Calculated properties

When tetragonal Th3Bi2 in No. 139 is calculated with r2SCAN+rVV10, the cell volume V (Z = 4) is 648.2 Å³.
When Hf3TaGa2 in Fmm2 is calculated with r2SCAN, the cell volume (24 atoms) is 449.8 Å³.
When orthorhombic La2Ni2Sn in No. 71 is calculated with r2SCAN+rVV10+SOC, the volume of the unit cell (Z = 2) is 219.0 Å³ and the volume per atom is 21.90 Å³.
We ran LDA on tetragonal BaAgAu2Zn in No. 119 and found that its volume of the conventional unit cell is 217.5 Å³ and its number of atoms in the cell is 10.